DFT results

Q: What does r2SCAN shifted to the HSE06 gap give for Sr(OH)2 (No. 62)?
A: The static refractive index n(0) is 1.60, the clamped-ion dielectric permittivity ε(∞) is 2.56, the real refractive index (589 nm) is 1.61, the optical birefringence (λ → ∞) is 0.014, the refractive-index anisotropy at 589 nm is 0.016 and the Abbe's number is 60.
Experiment gives Sr(OH)2 (Pnma) a refractive index of 1.588 (at 589 nm, least principal value).

Task: estimate the DFT-PBEsol result for the (01-12) surface of TiWRe2 (No. 166).
Answer: surface energy per unit area 3.66 J/m²

Q: What does DFT-r2SCAN give for CaMg2Ru (Cmcm)?
A: The plasma frequency ωp is 3.67 eV, the square root of the mean-square Fermi velocity is 5.10 ×10⁵ m/s, the ρ·λ is 19.8 ×10⁻¹⁶ Ω m², the ωp,min is 3.16 eV, the maximum plasma energy ħω_p is 4.07 eV and the ρλ along the most favorable axis is 18.0 ×10⁻¹⁶ Ω m².

Task: estimate the DFT-r2SCAN result for BeS (No. 136).
Answer: mean Be on-site force constant 142 N/m and mean S on-site force constant 189 N/m

Q: What does DFT-r2SCAN give for NaBa4Am3O12 (No. 229)?
A: The dNN(Am–O) is 2.00 Å, the dNN(Na–O) is 2.33 Å and the dNN(Ba–O) is 3.06 Å.

Task: estimate the DFT-r2SCAN result for the (10-11) surface of Zr5Pt3 (No. 193) (outermost layer Zr, subsurface Pt).
Answer: work function Φ 3.56 eV

Q: What does HSEsol give for BaAu3Cu2 (No. 191) (remark: doubtful: it relaxed to a cell whose proportions differ from the given one's by over 8%)?
A: The DOS within ~0.2 eV of EF is 0.348 states/eV per atom, the G_VRH is 26.85 GPa, the E_Hill is 73.78 GPa, the C11 is 125.9 GPa, the C12 is 84.14 GPa and the C13 is 78.12 GPa.

Task: estimate the DFT-r2SCAN result for BaIrGe3 (No. 107).
Answer: λe-ph 0.39, Σλ_ν/λ for the three lowest phonon branches (ν = 1–3) 28 %, Tc 0.23 K, Tc^aniso 0.24 K, McMillan Tc 0.26 K and superconducting transition temperature from the Allen–Dynes formula 0.26 K

Q: What does DFT-r2SCAN give for LaSc2ZrO (No. 123)?
A: The La 5d orbital occupancy per atom is 2.6, the centroid of the occupied La 5d PDOS (EF = 0) is -1.28 eV, the La 4f orbital occupancy per atom is 0.2, the centroid of the occupied La 4f PDOS (EF = 0) is -0.71 eV, the Sc 3d orbital occupancy per atom is 1.7 and the centroid of the occupied Sc 3d PDOS (EF = 0) is -1.33 eV.

Task: estimate the r2SCAN+U result for BaCo4Sb2O12 (No. 87).
Answer: atomic volume 11.2 A^3/atom

Q: What does DFT-r2SCAN give for Ba2CaAu4Ge3 (No. 115)?
A: The worst-axis ρ0λ is 34.3 ×10⁻¹⁶ Ω m².

Q: What does r2SCAN with HSE06 band edges give for an arsenic atom occupying a silicon lattice site (As_Si) in MgSiP2 (No. 33) (under the most favorable growth conditions for the defect)?
A: The E_form (EF at midgap) is 1.35 eV.

Q: What does DFT-r2SCAN give for Hf2Zr3TiN6 (No. 12)?
A: The worst-axis ρ0λ is 8.75 ×10⁻¹⁶ Ω m².

Task: estimate the DFT-r2SCAN result for Ti2CrNiRh2Al2 (No. 115).
Answer: dNN(Ni–Al) 2.58 Å, dNN(Rh–Al) 2.58 Å, dNN(Ti–Ni) 2.60 Å, dNN(Ti–Rh) 2.60 Å and dNN(Ti–Cr) 2.61 Å

Task: estimate the DFT-r2SCAN result for Er2S3 (Pnma) (at 300 K).
Answer: intragrain lattice thermal conductivity along a for a grain size of 100 nm 2.1 W/m·K, lattice thermal conductivity κL of an individual 100 nm crystallite along the b axis 3.3 W/m·K and single-grain lattice thermal conductivity κl (c axis, 100 nm grain) 2.0 W/m·K

Task: estimate the DFT-r2SCAN result for Cd2GeAs4 (No. 62).
Answer: rms atomic displacement of cadmium per Cartesian direction at 0 K 0.047 Å, rms atomic displacement of germanium per Cartesian direction at 0 K 0.042 Å and rms atomic displacement of arsenic per Cartesian direction at 0 K 0.043 Å